HSE06 with spin–orbit coupling run on LaAgSeS (R-3m, No. 166), conduction-band electrons finished: maximum PF/τ at 300 K = 4.4 ×10¹⁰ W/(m K² s), maximum PF/τ at 600 K = 14 ×10¹⁰ W/(m K² s), maximum PF/τ at 900 K = 26 ×10¹⁰ W/(m K² s)
HSE06 with spin–orbit coupling run on Ga5P3Se3 (Pmm2), electrons finished: maximum S²σ/τ at 300 K for abs(S) ≥ 100 μV/K = 3.0 ×10¹⁰ W/(m K² s), maximum S²σ/τ at 600 K for abs(S) ≥ 100 μV/K = 42 ×10¹⁰ W/(m K² s)
r2SCAN with spin–orbit coupling run on Na2Ga2GeS6 (Fdd2, No. 43), valence-band holes finished: maximum PF/τ at 300 K = 5.7 ×10¹⁰ W/(m K² s), maximum PF/τ at 600 K = 9.1 ×10¹⁰ W/(m K² s), maximum PF/τ at 900 K = 11 ×10¹⁰ W/(m K² s)
r2SCAN with spin–orbit coupling run on Sr2B2O5 (P21/c, No. 14), valence-band holes (remark: The holes are so heavy that they may hop rather than move in bands, which the calculation assumes) finished: maximum PF/τ at 300 K = 8.8 ×10¹⁰ W/(m K² s), maximum PF/τ at 600 K = 8.9 ×10¹⁰ W/(m K² s)
HSE06 with spin–orbit coupling run on V2O5 (P21/c, No. 14), conduction-band electrons finished: maximum S²σ/τ at 300 K for abs(S) ≥ 100 μV/K = 11 ×10¹⁰ W/(m K² s)
HSE06 with spin–orbit coupling run on sulfohalite (Na6(SO4)2ClF), conduction-band electrons finished: maximum PF/τ at 300 K = 3.1 ×10¹⁰ W/(m K² s), maximum PF/τ at 600 K = 8.6 ×10¹⁰ W/(m K² s), maximum PF/τ at 900 K = 15 ×10¹⁰ W/(m K² s)
r2SCAN with spin–orbit coupling run on h-BN, conduction-band electrons finished: maximum PF/τ at 300 K = 24 ×10¹⁰ W/(m K² s), maximum PF/τ at 600 K = 66 ×10¹⁰ W/(m K² s), maximum PF/τ at 900 K = 120 ×10¹⁰ W/(m K² s)
HSE06 with spin–orbit coupling run on BiN2F3 (P21/m), electrons finished: maximum PF/τ at 300 K = 23 ×10¹⁰ W/(m K² s), maximum PF/τ at 600 K = 36 ×10¹⁰ W/(m K² s), maximum PF/τ at 900 K = 41 ×10¹⁰ W/(m K² s)